## IrSi (Pm-3m)
PBEsol results
cell volume V: 26.47 Å³
number of atoms in the cell: 2

## Cs6ZnAs2Se (R-3m)
r2SCAN+rVV10 results
cell volume V (hexagonal axes, Z = 3): 1370 Å³

## CaAuAl3 (I4mm)
r2SCAN results
cell volume V (Z = 2): 201.8 Å³
volume per atom: 20.18 Å³

## SrCo2As2 (I4/mmm)
AM05 results
cell volume V (10 atoms): 176.1 Å³
volume per atom: 17.61 Å³

## BaCa3TiN4 (I41/a)
r2SCAN results
cell volume V: 2532 Å³
number of atoms in the cell: 144
volume per atom: 17.58 Å³

## alpha-Ta5Si3 (I4/mcm)
PBEsol results
cell volume V: 498.9 Å³
number of atoms in the cell: 32

## YSc2InN4 (Pmmm)
r2SCAN results
cell volume V: 100.5 Å³
number of atoms in the cell: 8

## Ca2SSe (P-4m2)
r2SCAN results
cell volume V: 132.9 Å³
number of formula units Z: 1
volume per atom: 33.24 Å³

## BaAu2O4 (I41/a)
r2SCAN results
cell volume V (28 atoms): 430.4 Å³

## Mg3Hg4Se7 (R3m)
r2SCAN results
cell volume V (hexagonal axes): 1182 Å³
number of formula units Z: 3

## InO (I4/mmm)
MACE-MPA-0 (machine-learned potential) results
cell volume V (8 atoms): 152.2 Å³

## α-cristobalite SiO2 (P41212)
non-SCC DFTB (tight binding) results
cell volume V: 162.2 Å³
number of formula units Z: 4

## Ca2Ag6AlGa3 (P-6m2)
r2SCAN results
cell volume V (12 atoms): 237.2 Å³

## NiVSe2 (P21/m)
r2SCAN results
cell volume V: 146.7 Å³
number of atoms in the cell: 8

## Li3Pa3HfSe8 (R-3m)
r2SCAN results
cell volume V (hexagonal axes): 1105 Å³
number of formula units Z: 3

## CsMgF3 (Pm-3m)
PET-MAD-S 1.6 (machine-learned potential) results
cell volume V: 73.65 Å³
number of atoms in the cell: 5
volume per atom: 14.73 Å³

## TiRuPtCu (Pmmm)
MACE-MPA-0 (machine-learned potential) results
cell volume V (Z = 1): 56.19 Å³
volume per atom: 14.05 Å³

## L12 Co3Pt
HSE06 results
remark: doubtful: the cell isn't fully relaxed
cell volume V (Z = 1): 50.81 Å³

## YAuGa (Pnma)
r2SCAN results
cell volume V (12 atoms): 246.6 Å³
volume per atom: 20.55 Å³

## CsCu2NiBr8 (C2/m)
r2SCAN+U+rVV10 results
cell volume V (24 atoms): 736.8 Å³
volume per atom: 30.70 Å³

## LiAlO2 (R3m)
MACE-MPA-0 (machine-learned potential) results
cell volume V (hexagonal axes): 125.4 Å³
number of formula units Z: 3

## Al4InGaN2 (P-6m2)
PET-OMat-S (machine-learned potential) results
cell volume V: 112.2 Å³
number of formula units Z: 1

## HfNb5Pd4Al6 (Amm2)
PBEsol results
cell volume V: 536.6 Å³
number of atoms in the cell: 32

## Y2AlSi2 (C2/m)
PET-OMAD-S (machine-learned potential) results
cell volume V (Z = 2): 198.3 Å³
volume per atom: 19.83 Å³

## LiNiI3O9 (P-1)
PBE+U results
cell volume V: 425.0 Å³
number of formula units Z: 2

## HgZnAsO4 (P-1)
r2SCAN+rVV10 results
cell volume V (Z = 2): 196.3 Å³

## ZnHg3Te4 (Cm)
MACE-MPA-0 (machine-learned potential) results
cell volume V (16 atoms): 561.2 Å³

## TaOsRh2 (C2/m)
PBEsol results
cell volume V: 115.1 Å³
number of atoms in the cell: 8

## CuIn2 (R-3m)
PET-MAD-S 1.6 (machine-learned potential) results
cell volume V (hexagonal axes): 185.1 Å³
number of formula units Z: 3

## TaSiC2 (P3m1)
SevenNet-0 (machine-learned potential) results
cell volume V: 146.3 Å³
number of atoms in the cell: 12

## Sc4Te3 (R-3m)
PET-OMat-S (machine-learned potential) results
cell volume V (hexagonal axes, Z = 3): 548.6 Å³

## CuGaSSe (P3m1)
PBE results
cell volume V: 85.51 Å³
number of formula units Z: 1